DFT results

Crystal & Symmetry & Functional & Unit cell volume (hexagonal axes, Z = 3) [Å³] \\
\hline
H$_{6}$LuOs & R$\bar{3}$m & PBEsol & 184.1 \\